- Ba8Al10O5(BO3)12 in P-1, Mg on Al's site, site 2i at 0.4 0.37 0.19, in the growth that favours it most: r2SCAN with HSE06 band edges (remark: further charges may be stable) formation energy for EF in the middle of the band gap -0.04 eV
- HgIn₄As₄Se in R3m, point defect V_{Se}, in the growth that favours it most: r2SCAN+rVV10 with HSE06 band edges (remark: further charges may be stable) formation energy for EF in the middle of the band gap 1.18 eV
- Cd₂AsCl₂ in P2₁/c, point defect V_{As}, in the growth that favours it most: r2SCAN+rVV10 with HSE06 band edges formation energy for EF in the middle of the band gap 1.77 eV
- Y₂(CN₂)₃ in C2/m, point defect Mg_{Y}, in equilibrium with the phases into which the crystal would decompose: r2SCAN with HSE06 band edges (remark: further charges may be stable) formation energy for EF in the middle of the band gap 2.04 eV